Calculated properties

With r²SCAN+rVV10 with HSE06 band edges, we obtain for a vacancy on the O sublattice (VO) in Ta6O13(TeO3)2 (P63/m, no. 176) (site multiplicity 12, Wyckoff letter i, coordinates 0.06, 0.63, 0.56) an E(2+/0) - E_VBM of 2.48 eV and an E_CBM - E(2+/0) of 1.85 eV.
Calculations on CaCu10In (Pmmm) with r²SCAN yield a mean atoms-in-molecules (AIM) charge on Ca of 1.40 e, a mean atoms-in-molecules (AIM) charge on Cu of -0.19 e and a mean atoms-in-molecules (AIM) charge on In of 0.53 e.